Computed values

Al(PO3NH3)(SO4) (P3, no. 143) by r2SCAN+rVV10 => net magnetic moment 0.00 μB per formula unit
Ba2MnInTe5 (Cmc21) by r2SCAN+rVV10 => total spin moment 4.00 μB/formula unit
BaVFeO4 (Cm) by PBE+U => net magnetic moment 0.00 μB per formula unit
NaIrH2Cl8 (C2/m) by r2SCAN+rVV10 => total spin moment 0.00 μB per formula unit
BaSrCr2O6 (Fm-3m) by PBE (remark: not the ground state) => magnetic moment per formula unit 4.0 μB
Eu2O3 (C2/m, no. 12) by r²SCAN => total magnetic moment 12.0 μB per formula unit
MAX-phase Mo2GaC by PBE => magnetic moment 0.00 μB/formula unit
KGd(CO3)2 (C2/c, no. 15) by r²SCAN => net magnetic moment 0.00 μB/formula unit
KAuS (Cmcm, no. 63) by HSEsol => net magnetic moment 0.00 μB per formula unit
MnPt9Au2 (P4/mmm) by optB88-vdW (remark: another spin order may be lower) => magnetic moment 4.47 μB per formula unit
CdGa4Sb4Te (R3m, no. 160) by r²SCAN => net magnetic moment 0.00 μB per formula unit
ZnTe (F-43m, no. 216) by r²SCAN => net magnetic moment 0.00 μB per formula unit